Calculated properties

r2SCAN+rVV10 predicts that Sc3MgPtP5 (space group P3m1, #156) has an energy of formation of -1.25 eV/atom.

DFT (r2SCAN) gives ScTi2Ni2 (space group P4/mbm, #127) an energy of formation of -0.27 eV/atom.

DFT-PBEsol gives Zr2Al (space group I4/mcm, #140) an energy of formation of -0.32 eV/atom.

DFT (r2SCAN) predicts that ordered In0.8Ga0.2As (space group R-3m, #166) has an energy of formation of -0.12 eV/atom.

DFT (r2SCAN) gives Be2B2O5 (space group P21, #4) an energy of formation of -2.65 eV/atom.

r2SCAN+rVV10 predicts that Pb2MgO2Cl2 (space group C2/m, #12) has an energy of formation of -1.84 eV/atom.

r2SCAN+rVV10 predicts that RbPuCl6 (space group P-31c) has an energy of formation of -1.93 eV/atom.

DFT (r2SCAN) predicts that TmMoO4F (space group P21/c, #14) has an energy of formation of -3.11 eV/atom.

DFT-PBEsol gives HgZn2Te3 (space group Imm2, #44) an energy of formation of -0.31 eV/atom.

r2SCAN+rVV10 predicts that CsLiAc2Se4 (space group Cmcm, #63) has an energy of formation of -2.06 eV/atom.

DFT-PBEsol gives V2CoNi5 (space group I4/mmm) an energy of formation of -0.21 eV/atom.

r2SCAN+rVV10 predicts that BaSbTe2F (space group P4/nmm) has an energy of formation of -1.73 eV/atom.